Simulation summary

We ran HSE06 + SOC on electrons in perovskite calcium metaplumbate and found that its S (300 K, doping 1e+18 cm⁻³) is -380 μV K⁻¹, its S (300 K, doping 1e+19 cm⁻³) is -192 μV K⁻¹ and its S (300 K, doping 1e+20 cm⁻³) is -59 μV K⁻¹.
When CoHf3Se6 (space group R-3) is calculated with r2SCAN, the E_f is -1.31 eV atom⁻¹.
We ran r²SCAN with HSE06 band edges on a tin dopant on a bismuth site (Sn_Bi) in Bi7Nb3O18 (space group P1) (at (0.91, 0.71, 0.41) on Wyckoff site 1a, growth optimized to form this defect) and found that its formation energy with the Fermi level at midgap is 1.60 eV.
We ran BEEF-vdW on PtBiS (space group P213) (remark: without LO-TO splitting) and found that its highest optical phonon frequency at Γ is 235 cm^-1.
We ran r2SCAN on BaAg6P2 (space group P4/mmm) and found that its avg. Im ε_inter for λ from 800 to 2500 nm is 20.
When InGaAl2N4 (space group R3m) (-2.4% biaxial strain in the (0001) plane) is calculated with optB88-vdW, the calculated direct gap E_g,dir is 1.094 eV.
We ran r²SCAN+U on Cu3MgV4O14 (space group P1) and found that its energy above the ground-state hull is 3 meV atom⁻¹ and its ρ is 3.63 g/cm³.
We ran r2SCAN on Na4PbF6 (space group Cmcm) and found that its cell volume per atom is 13.5 Å³ per atom.
We ran r²SCAN+U on NbVO4 (space group P21/c) and found that its splitting between the top valence band and the next same-spin band is 0.00 eV.
When W vacancy in 2H-WSe2 (space group P63/mmc) is calculated with r2SCAN (remark: at or just beyond a band edge in HSE06), the charge-state transition level (1+/0) referenced to the VBM is -0.21 eV.
When SrMn(AsO4)2 (space group C2/m) is calculated with r²SCAN+U, the K_0 is 71 GPa.
We ran r2SCAN on SrAl2C2 (space group P-3m1) (at 300 K) and found that its percentage ratio of third-order to harmonic forces under classical thermal sampling is 14, its percentage share of four-phonon interactions in the scattering of heat-conducting phonons is 4 and its coherences' conductivity κ_C as a percentage of total lattice thermal conductivity is 0.00.